Calculated properties

Calculations on SnGe2F8 (C2/m) with r²SCAN+rVV10 yield a layer thickness between outermost nuclei of 2.76 Å, a layer spacing in the crystal of 4.93 Å and a shortest contact between layers of 2.94 Å.
With r²SCAN+rVV10, we obtain for orthorhombic C10H8CdCl2N2 (Pban) a layer thickness between outermost nuclei of 4.07 Å, a layer spacing in the crystal of 6.00 Å and a shortest contact between layers of 2.59 Å.